Simulation summary

Task: estimate the SevenNet-l3i5 (machine-learned potential) result for CaPtPdGa5 (space group Imm2).
Answer: unit cell volume (Z = 2) 297.2 Å³

Q: What does PET-MAD-S 1.6 (machine-learned potential) give for Zr3MgO (space group Cmcm)?
A: The conventional cell volume (Z = 4) is 369.7 Å³ and the volume per atom is 18.49 Å³.

Task: estimate the r²SCAN result for In3As2N (space group Cmc21).
Answer: cell volume V 558.2 Å³ and number of formula units Z 4

Q: What does GGA-PBEsol give for MnPb2O3 (space group P-3m1)?
A: The unit cell volume (6 atoms) is 86.53 Å³ and the volume per atom is 14.42 Å³.

Task: estimate the r²SCAN result for cerium monotelluride (CeTe) (space group Fm-3m).
Answer: unit-cell volume (8 atoms) 267.8 Å³

Task: estimate the GGA-PBEsol result for GaTi3O6 (space group R3).
Answer: unit-cell volume (hexagonal axes) 305.8 Å³ and number of formula units Z 3

Q: What does EAM (force field) give for Cu3Co7 (space group Amm2)?
A: The unit cell volume is 226.7 Å³ and the number of formula units Z is 2.

Q: What does SevenNet-0 (machine-learned potential) give for Nb2TaLi3O9 (space group Cmmm)?
A: The unit cell volume (30 atoms) is 379.5 Å³.

Q: What does r2SCAN+rVV10 give for CuKRbBr4 (space group P21/m)?
A: The volume of the unit cell is 443.5 Å³ and the number of atoms in the cell is 14.

Task: estimate the HSE result for FeCsO2 (space group Cmce).
Answer: cell volume V 643.5 Å³, number of atoms in the cell 32 and volume per atom 20.11 Å³

Task: estimate the DFT-LDA result for TlAgGeF6 (space group F-43m).
Answer: cell volume 569.3 Å³ and number of formula units Z 4

Q: What does HSE06+D3(BJ) give for SnNbMo2S8 (space group P-6m2)?
A: The cell volume (12 atoms) is 216.2 Å³ and the volume per atom is 18.02 Å³.

Task: estimate the PET-OMat-S (machine-learned potential) result for GaCu4Gd (space group F-43m).
Answer: cell volume V (24 atoms) 363.4 Å³

Task: estimate the GGA-PBEsol result for CsRbThSnS4 (space group P2/m).
Answer: unit cell volume 237.3 Å³, number of formula units Z 1 and volume per atom 29.67 Å³

Q: What does GGA-PBE give for BiSbTe3 (space group Cc)?
A: The unit-cell volume (Z = 4) is 714.2 Å³ and the volume per atom is 35.71 Å³.

Q: What does r²SCAN give for Ca2Sc2Pb2O (space group I4/mmm)?
A: The volume of the conventional unit cell is 328.6 Å³ and the number of atoms in the cell is 14.

Q: What does r2SCAN+rVV10 give for PuKCs2Br6 (space group Fm-3m)?
A: The cell volume (40 atoms) is 1636 Å³.

Task: estimate the GGA-PBEsol result for Ca2Sr2Sb2O (space group Imm2).
Answer: unit cell volume 384.7 Å³ and number of formula units Z 2

Task: estimate the r²SCAN result for double perovskite TaScBa2O6 (space group Fm-3m).
Answer: unit-cell volume 558.8 Å³, number of atoms in the cell 40 and volume per atom 13.97 Å³

Task: estimate the rev-vdW-DF2 result for Mo3Se5Te (space group Cm).
Answer: unit cell volume 385.0 Å³, number of formula units Z 2 and volume per atom 21.39 Å³

Task: estimate the DFT-LDA result for Tl2SnZn2Te4 (space group C2/m).
Answer: unit cell volume (18 atoms) 530.7 Å³

Task: estimate the PET-OMAD-S (machine-learned potential) result for Ta7Mo (space group P4/mmm).
Answer: cell volume (Z = 1) 138.5 Å³

Task: estimate the GGA-PBEsol result for HgCdSeTe (space group P3m1).
Answer: conventional cell volume 252.1 Å³ and number of formula units Z 2

Task: estimate the r2SCAN+rVV10 result for t-selenium (remark: doubtful: it relaxed to a cell whose proportions differ from the given one's by over 8%).
Answer: unit-cell volume 80.53 Å³, number of atoms in the cell 3 and volume per atom 26.84 Å³

Task: estimate the HSE result for HgMnS2 (space group P3m1).
Answer: unit cell volume 292.1 Å³, number of formula units Z 3 and volume per atom 24.35 Å³

Task: estimate the MACE-MPA-0 (machine-learned potential) result for K2RbP (space group Fm-3m).
Answer: cell volume (16 atoms) 499.8 Å³

Task: estimate the r²SCAN result for mercury thiogallate (HgGa2S4) (space group C2).
Answer: unit cell volume 320.1 Å³, number of formula units Z 2 and volume per atom 22.87 Å³

Task: estimate the PET-OMat-S (machine-learned potential) result for Li2VO3 (space group Cc).
Answer: volume of the unit cell (Z = 4) 211.4 Å³

Task: estimate the r2SCAN+rVV10 result for GaAgSiSe4 (space group I-4).
Answer: cell volume V (Z = 2) 348.7 Å³ and volume per atom 24.91 Å³

Task: estimate the PET-OMAD-S (machine-learned potential) result for MoSc2O6 (space group I-42m).
Answer: unit cell volume 215.6 Å³ and number of formula units Z 2

Q: What does GGA-PBEsol give for TaVGe2 (space group Pmm2)?
A: The unit cell volume (Z = 1) is 61.18 Å³ and the volume per atom is 15.30 Å³.

Task: estimate the Tersoff (force field) result for ordered Si0.2Ge0.8 (space group R-3m).
Answer: unit cell volume (hexagonal axes, 30 atoms) 662.2 Å³